Computed values

With r2SCAN+D3(BJ), we obtain for Hf2Zr2Se7Te (space group Pm) a unit cell volume of 313.5 Å³, a number of formula units Z of 1 and a volume per atom of 26.13 Å³.
With LDA, we obtain for ZrSnS3Te (space group P3m1, trigonal) a volume of the conventional unit cell (Z = 1) of 140.6 Å³.
Calculations on CsLiSeO4 (space group F-43m, cubic) with SevenNet-0 (machine-learned potential) yield a conventional cell volume (28 atoms) of 576.4 Å³ and a volume per atom of 20.58 Å³.
With PBEsol, we obtain for Ba2Ag4Sn2SeS5Te2 (space group P1, triclinic) a volume of the conventional unit cell of 428.8 Å³ and a number of formula units Z of 1.
With r2SCAN+U, we obtain for NaSr2CrF8 (space group P21/c, monoclinic) a cell volume V of 663.4 Å³, a number of formula units Z of 4 and a volume per atom of 13.82 Å³.
Calculations on ThFe2GaC (space group Cmcm) with r²SCAN yield a cell volume V (Z = 4) of 309.6 Å³.
With PBE+D3(BJ), we obtain for 3R-niobium disulfide (space group R3m, rhombohedral) a cell volume V (hexagonal axes, 9 atoms) of 166.3 Å³.
With rev-vdW-DF2, we obtain for Sb5As3Se12 (space group Pm) a unit cell volume (20 atoms) of 527.7 Å³.
With r2SCAN+rVV10, we obtain for Ge2ClF3 (space group C2221) a conventional cell volume (24 atoms) of 451.2 Å³.
Calculations on KTaO3 (space group Pm-3m) with PET-MAD-S 1.6+D3(BJ) (machine-learned potential) yield a conventional cell volume (Z = 1) of 63.20 Å³.
Calculations on TaRhCo2 (space group P4/mmm, tetragonal) with r²SCAN yield a volume of the conventional unit cell of 50.64 Å³ and a number of formula units Z of 1.
With r²SCAN, we obtain for Zn2GeSe4 (space group I-42m, tetragonal) a unit cell volume of 343.7 Å³, a number of atoms in the cell of 14 and a volume per atom of 24.55 Å³.
With r2SCAN+SOC, we obtain for Y3Lu3Ru4In2 (space group I4/mmm, tetragonal) a volume of the conventional unit cell (24 atoms) of 507.5 Å³ and a volume per atom of 21.15 Å³.
Calculations on K2FeIO6 (space group R-3m, rhombohedral) with r2SCAN+U yield a conventional cell volume (hexagonal axes, Z = 6) of 806.4 Å³ and a volume per atom of 13.44 Å³.
Calculations on K2PdTe2 (space group Cmc21, orthorhombic) with MACE-MPA-0 (machine-learned potential) yield a volume of the conventional unit cell of 696.3 Å³, a number of formula units Z of 4 and a volume per atom of 34.82 Å³.
Calculations on Pt8Au (space group Immm, orthorhombic) with r²SCAN yield a unit cell volume of 279.8 Å³ and a number of atoms in the cell of 18.
Calculations on V (space group Im-3m) with MS2 yield a unit cell volume (2 atoms) of 26.69 Å³ and a volume per atom of 13.35 Å³.
With HSE06+D3, we obtain for GeAsS3Cl (space group C2/m, monoclinic) a unit cell volume of 1257 Å³, a number of atoms in the cell of 48 and a volume per atom of 26.18 Å³.
Calculations on TaVO5 (space group Cm) with PBEsol yield a unit cell volume (14 atoms) of 180.3 Å³.
With MS2, we obtain for willemite-II Si3N4 (space group I-43d) a volume of the conventional unit cell (28 atoms) of 266.7 Å³ and a volume per atom of 9.525 Å³.
Calculations on Al2S2Se (space group Cc, monoclinic) with PET-OMat-S (machine-learned potential) yield a unit cell volume (Z = 4) of 479.9 Å³.
Calculations on GeAs5 (space group C2/m, monoclinic) with HSE06 yield a unit cell volume (12 atoms) of 232.5 Å³.
With r2SCAN+rVV10, we obtain for YMoSe3 (space group P-1, triclinic) a cell volume V (70 atoms) of 1665 Å³.
With r²SCAN, we obtain for half-Heusler CaAuBi a unit cell volume (12 atoms) of 329.4 Å³ and a volume per atom of 27.45 Å³.